Computed values

Formula  Space group  Case  Functional  Remark  Result
O4SbZr  P-1  -  r2SCAN meta-GGA  -  shear modulus 55 GPa; modulus of elasticity in tension 143 GPa
K2Re3S6  C2/c  -  r2SCAN meta-GGA  -  formation enthalpy -0.9 eV/atom
Sc3Co2Ga  P4/mmm  -3.6% uniaxial strain along [001]  PBEsol+DMFT  -  theoretical bandgap energy 0.0 eV
ordered Sr0.5Ca1.5Si  Pmc21  mobile holes (h⁺)  HSE06 + SOC  -  (PF/τ)_max (300 K) 6.6 ×10¹⁰ W/(m K² s); (PF/τ)_max (600 K) 15 ×10¹⁰ W/(m K² s); (PF/τ)_max (900 K) 22 ×10¹⁰ W/(m K² s)
Cu3Y2Zn4  Fmmm  -  r2SCAN meta-GGA  -  Y 4d partial density of states at the Fermi level per eV per Y atom 0.72; Cu 3d partial density of states at the Fermi level per eV per Cu atom 0.10; Zn 3d partial density of states at the Fermi level per eV per Zn atom 0.007
AuF4Li  C2/c  F-site vacancy (V_{F}), at (0.13, 0.34, 0.18), Wyckoff 8f, defect E_form minimized over allowed chemical potentials  r2SCAN with HSE06 band edges  -  energy of formation for net charge +1 with the electron chemical potential at the VBM -0.50 eV; energy of formation for net charge 0 with the electron chemical potential at the VBM 1.35 eV; energy of formation for net charge -1 with the electron chemical potential at the VBM 5.16 eV
CHf6Zr2  Pmn21  NM calculation  r2SCAN meta-GGA  -  density 11.23 g/cm^3; cohesive energy 6.56 eV/atom; density of states at the Fermi level 0.622 per eV per atom
InIrZr2  P4/mmm  -  r2SCAN meta-GGA  metallic, and in good metals electrons carry most of the heat  ratio of bulk to shear moduli (K/G) 1.91; compressional wave velocity 4.63 km/s; speed of sound (transverse waves) 2.57 km/s; average speed of sound 2.86 km/s; Debye temp. 315 K; minimum lattice thermal conductivity κ_min 0.74 W/mK
C18H18ClFeN  P-1  -  HSE06 hybrid DFT  -  theoretical minimum direct band gap 4.12 eV; theoretical band gap in the presence of spin-orbit coupling 4.00 eV
IrNi3Y3  Cmcm  -  r2SCAN meta-GGA  -  hyperbolic window width 0.00 eV; mean ε2 over 800–2500 nm (interband only, no Drude term) 41
Rb3Co(CN)6  P21/c  electrons  HSE06 + SOC  The electrons are so heavy that they may hop rather than move in bands, which the calculation assumes  (PF/τ)_max (300 K) 2.5 ×10¹⁰ W/(m K² s); (PF/τ)_max (600 K) 1.9 ×10¹⁰ W/(m K² s); (PF/τ)_max (900 K) 2.2 ×10¹⁰ W/(m K² s)
As6Ga7Sb  R3m  -  r2SCAN meta-GGA  -  lowest zone-center optical phonon frequency (negative if imaginary) 33.61 cm-1; lattice thermal conductivity (κxx + κyy + κzz)/3 at 300 K 25.52 W/mK; κph(300 K) perpendicular to the c axis 28.74 W/mK; phonon thermal conductivity along the c-axis at 300 K 19.08 W/mK; Tr(κL)/3 at 300 K with zero isotopic mass variance 26.07 W/mK